rhombohedral germanium telluride [R-3m, No. 166]
functional: r2SCANh
cell volume (hexagonal axes): 367.9 Å³
number of atoms in the cell: 12
volume per atom: 30.66 Å³

CrB-type manganese monoboride
functional: r²SCAN
volume of the conventional unit cell: 66.72 Å³
number of formula units Z: 4
volume per atom: 8.339 Å³

tetragonal Ba2HfMoO6 [P4/mmm, No. 123]
functional: r²SCAN
unit-cell volume: 140.0 Å³
number of atoms in the cell: 10

A15 Ta3Sn
functional: PET-MAD-S 1.6 (machine-learned potential)
unit cell volume: 147.4 Å³
number of formula units Z: 2

tetragonal FeZn4 [I4/m, No. 87]
functional: r²SCAN
unit cell volume: 134.0 Å³
number of formula units Z: 2

monoclinic Fe3CoIn [Cm, No. 8]
functional: r²SCAN
unit cell volume (20 atoms): 268.0 Å³
volume per atom: 13.40 Å³

tetragonal tungsten trioxide [P4/nmm, No. 129]
functional: LDA
conventional cell volume: 107.7 Å³
number of atoms in the cell: 8

tetragonal K2AuBr4 [P4/mmm, No. 123]
functional: PET-OMAD-S (machine-learned potential)
cell volume (7 atoms): 230.1 Å³

monoclinic HfTi2NiSi4 [Pm, No. 6]
functional: LDA
cell volume V (8 atoms): 115.3 Å³

hexagonal Pd5Mg [P-62m, No. 189]
functional: r²SCAN
unit-cell volume (6 atoms): 90.76 Å³

SrGeBr6 [Fm-3m]
functional: SOGGA
unit cell volume (32 atoms): 1298 Å³

cubic ZrOSe [P2_13, No. 198]
functional: r²SCAN
unit cell volume (12 atoms): 199.7 Å³

cubic Ti3Sb [Pm-3n, No. 223]
functional: rev-vdW-DF2
volume of the conventional unit cell: 139.0 Å³
number of formula units Z: 2

triclinic Mg4Sn3GeAs8 [P1, No. 1]
functional: PBEsol
volume of the conventional unit cell: 429.5 Å³
number of formula units Z: 1

trigonal Hf2ZrSSe5 [P3m1, No. 156]
functional: HSE06+D3(BJ)
unit cell volume (9 atoms): 207.9 Å³

tetragonal Ca2TeF2 [I4/mmm, No. 139]
functional: r²SCAN
volume of the unit cell: 195.9 Å³
number of atoms in the cell: 10

orthorhombic In3PAs2 [Imm2, No. 44]
functional: PBE
unit-cell volume: 342.1 Å³
number of atoms in the cell: 12
volume per atom: 28.50 Å³

BaPb2F6 [P3]
functional: r²SCAN
unit-cell volume (Z = 1): 147.5 Å³

rhombohedral Al4Ga3As7 [R3m, No. 160]
functional: PBE
unit cell volume (hexagonal axes): 992.4 Å³
number of atoms in the cell: 42

NaGaSe2 [P-3m1]
functional: HSE06
unit cell volume: 86.38 Å³
number of formula units Z: 1
volume per atom: 21.60 Å³

tetragonal zirconium silicate [I-4m2, No. 119]
functional: PBE
unit cell volume (12 atoms): 140.9 Å³
volume per atom: 11.74 Å³

tetragonal PtNiCu3Al5 [P4mm, No. 99]
functional: MACE-MPA-0 (machine-learned potential)
volume of the conventional unit cell: 131.6 Å³
number of atoms in the cell: 10
volume per atom: 13.16 Å³

LuAsO4 [I41/a]
functional: r2SCANh
volume of the conventional unit cell (24 atoms): 267.4 Å³

GePb2C2 [R3m]
functional: PBEsol
cell volume (hexagonal axes): 548.8 Å³
number of formula units Z: 6
volume per atom: 18.29 Å³

Mg2Ni3Ga2 [R-3m]
functional: r²SCAN
unit cell volume (hexagonal axes, Z = 3): 295.5 Å³

orthorhombic CaSe3 [Cmcm, No. 63]
functional: PET-OMat-S+D3(BJ) (machine-learned potential)
remark: doubtful: it relaxed to a cell whose proportions differ from the given one's by over 8%
unit cell volume (Z = 4): 399.5 Å³

Ti2PtAl3 [Cmmm]
functional: EAM (force field)
remark: doubtful: it relaxed to a cell whose proportions differ from the given one's by over 8%
cell volume V: 197.7 Å³
number of atoms in the cell: 12

ZnPo [F-43m]
functional: PET-MAD-S 1.6 (machine-learned potential)
cell volume (Z = 4): 253.1 Å³

tetragonal DyCuOSe [P4/nmm, No. 129]
functional: r²SCAN
unit cell volume: 130.2 Å³
number of formula units Z: 2

famatinite-type Cu3AsSe4
functional: r²SCAN
unit cell volume: 342.4 Å³
number of formula units Z: 2

Se [Pmma]
functional: PET-OMat-S (machine-learned potential)
remark: doubtful: it relaxed to a cell whose proportions differ from the given one's by over 8%
volume of the unit cell: 102.9 Å³
number of atoms in the cell: 4

rhombohedral MgZn3SeTe3 [R3m, No. 160]
functional: PET-MAD-S 1.6+D3(BJ) (machine-learned potential)
volume of the unit cell (hexagonal axes): 661.1 Å³
number of formula units Z: 3